Computed values

BePdS2 [P-4m2] / r2SCAN / volume of the unit cell (Z = 2) 132.8 Å³ / volume per atom 16.60 Å³
C5H9Cl2N3 [P21/c] / r²SCAN+rVV10 / volume of the unit cell (76 atoms) 766.8 Å³ / volume per atom 10.09 Å³